compound, symmetry, theory, result
MnCO3·H2O, P21/c, r2SCAN+U+rVV10, unit-cell volume (Z = 4) 286.4 Å³
Ba2CoNbO6, Fm-3m, DFT-PBEsol, unit cell volume 490.1 Å³; number of formula units Z 4
Na2GaAlO4, I-4, DFT-PBEsol, unit cell volume 201.2 Å³; number of formula units Z 2
KBaMo6Te6, P-6, DFT (r2SCAN), volume of the unit cell (14 atoms) 375.2 Å³